DFT results

1. Ni1 Sb1 Ti1 (space group F-43m): r2SCAN bulk modulus B 132 GPa
2. Ti4GeSb2 (space group I4/mcm): r2SCAN bulk modulus B 90 GPa
3. trilithium tantalate (space group P2/c): r2SCAN bulk modulus B 101 GPa
4. Ba8 Bi5 Sb1 (space group I-4): r2SCAN+rVV10 bulk modulus B 28 GPa